Simulation summary

| compound | symmetry | functional | PBEsol specific heat at constant pressure at 300 K [J/(mol K)] |
|---|---|---|---|
| GaGe2Mo5 | No. 140 | PBEsol, quasi-harmonic to first order, at constant pressure, with the electrons' part, if any | 192.0 |
| BaSi8 | No. 166 | PBEsol, quasi-harmonic to first order, at constant pressure, with the electrons' part, if any | 190.8 |
| ordered Ba0.25Sr0.75 | No. 221 | PBEsol, quasi-harmonic to first order, at constant pressure, with the electrons' part, if any | 26.1 |
| LiZn2 | Cmmm | PBEsol, quasi-harmonic to first order, at constant pressure | 71.7 |
| RbNaBe2F6 | P21 | PBEsol, quasi-harmonic to first order, at constant pressure | 199 |
| rock-salt ZrB | Fm-3m | PBEsol, quasi-harmonic to first order, at constant pressure, with the electrons' part, if any | 41.6 |
| Ag3Ca3P2Tl | No. 189 | PBEsol, quasi-harmonic to first order, at constant pressure | 223.2 |
| filled skutterudite Fe4LaP12 | - | PBEsol, quasi-harmonic to first order, at constant pressure, with the electrons' part, if any | 360 |